Calculated properties

According to r²SCAN+rVV10, cotunnite-type tin dichloride has a conventional cell volume (12 atoms) of 312.6 Å³. According to DFT (PBEsol), PbRu2SnO6 (space group P4/mmm) has a conventional cell volume of 121.0 Å³ and a number of formula units Z of 1. At the r²SCAN+rVV10 level, CsHTe (space group I4/m, no. 87) shows a conventional cell volume of 777.8 Å³ and a number of atoms in the cell of 24. At the hybrid DFT (HSE06) level, Fe6PtPdAg2 (space group P4mm) shows a conventional cell volume of 145.2 Å³ and a number of formula units Z of 1. At the SG4 level, Co₂GaAl (space group P4/mmm, no. 123) shows a conventional cell volume of 45.46 Å³, a number of formula units Z of 1 and a volume per atom of 11.37 Å³. At the DFT (PBEsol) level, MgIr₄Al₃ (space group Im3̄m, no. 229) shows a conventional cell volume (Z = 2) of 216.6 Å³ and a volume per atom of 13.54 Å³. At the r²SCAN+rVV10 level, BiInSe₃ (space group Cmc2₁, no. 36) shows a conventional cell volume of 602.0 Å³ and a number of formula units Z of 4. According to AM05, BaSr₂Nb₃O₉ (space group P3̄m1, no. 164) has a conventional cell volume of 198.2 Å³ and a number of formula units Z of 1. At the DFT (PBEsol) level, Ta₂NbC₃ (space group P6̄2m, no. 189) shows a conventional cell volume of 67.90 Å³, a number of atoms in the cell of 6 and a volume per atom of 11.32 Å³. According to hybrid DFT (HSE06), Ti₃Ta₃Al₂C₄ (space group P3̄m1, no. 164) has a conventional cell volume of 154.0 Å³ and a number of atoms in the cell of 12. According to DFT (r2SCAN), CrMnFeAl (space group R3m, no. 160) has a conventional cell volume (hexagonal axes, 12 atoms) of 154.8 Å³. According to MACE-MPA-0 (machine-learned potential), YPd₃Au₄ (space group I4/mmm, no. 139) has a conventional cell volume of 285.7 Å³ and a number of atoms in the cell of 16.